First-principles data

Within r2SCAN, a (001)-oriented surface of InIr₂P (space group Pmmn) is found to have an E_vac − EF of 3.74 eV.
A (101)-oriented surface of In₂Pt (space group I4/mcm) (6.4 Å thick layer) was studied in HSE06, where its E_vac − EF equals 4.34 eV.
Within r2SCAN, a (101̄0)-oriented surface of CaCu₅ (space group P6/mmm) (outermost layer CaCu, subsurface Cu) is found to have an E_vac − EF of 3.16 eV.
The (111) surface of PbTe3 (space group P4/mmm) (ending in PbTe over 2 Te) was studied in r2SCAN+rVV10, where its E_vac − EF equals 4.29 eV.
The (100) surface of LaFe4Al8 (space group I4/mmm) (ending in LaAl4 over Al) was studied in r2SCAN, where its E_vac − EF equals 3.92 eV.
The (110) surface of Sc2AsSb (space group P4/mmm) (8.4 Å film) was studied in rMS-RPBEl, where its E_vac − EF equals 3.92 eV.
Within r2SCAN, the (10-10) surface of MnSn (space group P6/mmm) (ending in MnSn over Sn) is found to have an E_vac − EF of 4.24 eV.
Within r2SCAN, a (103)-oriented surface of AlTcTi₂ (space group P4/mmm) is found to have an E_vac − EF of 4.26 eV.